DFT-r2SCAN gives orthorhombic TbCoGe [Pnma] (remark: 4f moments left out) a total spin moment per formula unit of 0.00 μB. revPBE predicts that cubic Rb2KFeF6 has a total spin moment per formula unit of 5.0 μB. r2SCANh predicts that tetragonal SrMg3Zn12Se16 [I-4m2] has a total spin moment per formula unit of 0.00 μB. rSCAN predicts that HfFeS2 [P-31m] (remark: not the ground state) has a total spin moment per formula unit of 2.42 μB. DFT-r2SCAN gives orthorhombic Mn2Co3Al [Cmmm] a total spin moment per formula unit of 8.08 μB. DFT-r2SCAN predicts that orthorhombic CeNi [Cmcm] has a total spin moment per formula unit of 0.89 μB. r2SCANh predicts that tetragonal Na3TaS4 (sodium tetrathiotantalate) [P-42_1c] has a total spin moment per formula unit of 0.00 μB. DFT-r2SCAN predicts that tetragonal ScU3Cu8Si8 [I4mm] (remark: another spin order may be lower) has a total spin moment per formula unit of 7.82 μB.